First-principles data

* Fd-3m CoAl2O4(110) on P-4m2 InGaSb2(100) [zincblende (110)]: r²SCAN+rVV10 interface separation energy 0.64 J m⁻², minimum interfacial distance 2.11 Å, interface dipole barrier -0.44 eV
* CuCoPu2O8 in Cmmm, no. 65: DFT-HSE06 calculated lowest direct bandgap 1.91 eV
* ZnSbF7 in Imma, no. 74: DFT-r2SCAN wavenumber of the most intense infrared band 586 cm-1, infrared intensity IIR of the strongest IR-active phonon 457 km/mol, total IR intensity 1699 km/mol, max. polar LO freq. 730 cm-1
* C16H14F3NO3 in P-1, no. 2: r²SCAN+rVV10 m*h (3° off [110]) 27 m_e, hole mass 22° off the a-axis 35 m_e
* Cu4Zr7S16 in R3m, no. 160: r²SCAN+SOC valence-band spin splitting 0.00 meV, spin splitting ΔCB 0.00 meV
* RbPb2IBr4 in I4/mcm, no. 140: vdW-DF3-opt2 net magnetic moment μ 0.00 μ_B/atom
* SrMgGaSn2 in I-4m2, no. 119: DFT-r2SCAN lightness (L*) 79, CIELAB red-green coordinate a* -2, CIELAB b* -1, C* 2
* BaMg2Bi2 in P-3m1, no. 164, 300 K: r²SCAN+rVV10 cubic anharmonic force as a percentage of the harmonic force at classical thermal displacements 21, 100 × τ_4ph⁻¹/τ_total⁻¹ for heat-carrying modes 20, wave-like tunneling share of κL in percent 1
* SrCaTc2O8 in I-4, no. 82: DFT-r2SCAN size of the Ca NMR quadrupolar coupling CQ 0.198 MHz, highest pure quadrupole resonance frequency of calcium 0.042 MHz
* Pb2HgS2Cl2 in C2/m, no. 12, +2% biaxial strain parallel to (001): DFT-r2SCAN hole eff. mass (directional harmonic avg.) 1.971 m_e, strain energy Es 4.259 meV atom⁻¹, average in-plane stress (tensile positive) 1.198 GPa
* Li8PuO6 in R-3, no. 148: DFT-HSE06 calculated band gap Eg 3.64 eV
* ScHfCo2 in Fm-3m, no. 225: DFT-r2SCAN intensity reflection coefficient at 450 nm 50 %, intensity reflection coefficient at 550 nm 45 %, intensity reflection coefficient at 633 nm 42 %, intensity reflection coefficient at 650 nm 42 %
* C11H9F3N4O2 in P-1, no. 2: r²SCAN+rVV10 hull distance 373 meV atom⁻¹, E_coh 4.90 eV per atom, volumetric mass density 1.73 g/cm^3
* InGa2N3 in Cmc21, no. 36: DFT-HSE06 calculated lowest direct bandgap 2.16 eV
* TiVO4 in P21/c: r²SCAN+U ∂Eg/∂p -3.3 meV/GPa, calculated V(dE_g/dV) 0.82 eV, calculated direct-gap volume deformation potential aV 0.35 eV, relative change in magnetic moment per unit volumetric strain, (dM/M)/(dV/V) 0.59, modulus of hydrostatic compression 249 GPa
* A-site-ordered perovskite BaLaCo2O6 in P4/mmm: r²SCAN+U bulk elastic modulus 170 GPa
* RbPbYO3 in P21/m, no. 11: r²SCAN+rVV10 electric field gradient Vzz at Y 9.72 ×10²¹ V/m², yttrium electric field gradient (EFG) asymmetry parameter 0.08
* ordered Nb3In0.75Al0.25 in Pmmm, no. 47: DFT-r2SCAN imaginary part of the interband dielectric function at 3 eV 21, imaginary part of the interband dielectric function at 5 eV 9.5
* BiCoO(AsO4) in P-1: r²SCAN+U me* 1.40 m_e
* Ba2La2Cu2S4TeSe in Amm2, no. 38: vdW-DF-cx (remark: doubtful: it includes the strain energy of another functional's geometry) BaLaCuS2Se–BaLaCuS2Te mixing energy (Cmcm endmembers as reference) 5.332 meV atom⁻¹
* MgV2O4 in P1: r²SCAN+U hull distance 27 meV atom⁻¹, volumetric mass density 4.22 g/cm^3 [lab value: MgV2O4 (magnesiocoulsonite, Fd-3m): density = 4.31 g/cm³]
* CaNiSi2 in R3m, no. 160: r²SCAN+rVV10 V/N 17.6 Å³ per atom
* non-crystalline B0.66Ba0.17Si0.17O1.5: r²SCAN+rVV10 (remark: a learned potential made the glass) gravimetric density 2.977 g/cm^3, Young's modulus (Y) 45.856 GPa, cation coordination number (mean) 4.148, mean bond length ⟨d⟩ 1.906 Å, formation energy E_f -2.778 eV per atom
* Co3Ir in P-6m2, no. 187: DFT-r2SCAN imaginary part of the interband dielectric function at 0.5 eV 47, imaginary part of the interband dielectric function at 0.75 eV 44, imaginary part of the interband dielectric function at 1 eV 29, imaginary part of the interband dielectric function at 1.25 eV 38, imaginary part of the interband dielectric function at 1.5 eV 50, imaginary part of the interband dielectric function at 2 eV 39